Simulation summary

compound & space group & theory & remark & result \\
\hline
monoclinic Sn$_{5}$S$_{2}$SeTe$_{2}$ & #12 & DFT-HSE06 & - & unit cell volume (20 atoms) 558.9 Å³ \\
Ba3MgIn & Cmcm & DFT-r2SCAN & - & cell volume (Z = 4) 899.8 Å³ \\
tetragonal Mg-Rh-Zn compound MgRhZn & #107 & DFT (LDA) & - & unit cell volume (Z = 2) 85.52 Å³ \\
TaAg2 & Cmcm & DFT-HSE06 & - & volume of the unit cell (12 atoms) 208.5 Å³; volume per atom 17.37 Å³ \\
tetragonal WO3 & P4/ncc & DFT-PBEsol & - & unit cell volume (Z = 4) 216.9 Å³ \\
Hf2Ni2Au & P4/mbm & DFT-PBEsol & - & unit cell volume 155.2 Å³; number of atoms in the cell 10 \\
monoclinic Mn$_{2}$HgSeTe$_{2}$ & #8 & DFT-PBEsol & not the ground state & unit-cell volume 352.6 Å³; number of formula units Z 2 \\
trigonal Te & P3121 & PBE+D3 & - & unit-cell volume (3 atoms) 96.12 Å³ \\
hexagonal lead telluride & #194 & r²SCAN+rVV10 & - & unit-cell volume 139.4 Å³; number of formula units Z 2 \\
Cu3AsS4 & Pmn21 & PBE+D3(BJ) & - & cell volume (Z = 2) 289.4 Å³ \\
cubic Ag-Al compound AgAl$_{2}$ & #225 & DFT-r2SCAN & - & unit cell volume (Z = 4) 221.2 Å³ \\
trigonal Mo-Re compound Mo$_{3}$Re$_{7}$ & #156 & SevenNet-l3i5 (machine-learned potential) & - & unit cell volume 155.1 Å³; number of atoms in the cell 10 \\